Calculated properties

With r²SCAN, we obtain for intermetallic Sr3IrIn3 [C2/m] an electrons per atom (filled shells, Ir 5d) of 8.4, a band centre from the Fermi level (filled shells, Ir 5d) of -1.96 eV, an electrons per atom (filled shells, In 5s) of 1.5, a band centre from the Fermi level (filled shells, In 5s) of -5.36 eV, an electrons per atom (filled shells, In 5p) of 2.6 and a band centre from the Fermi level (filled shells, In 5p) of -1.74 eV.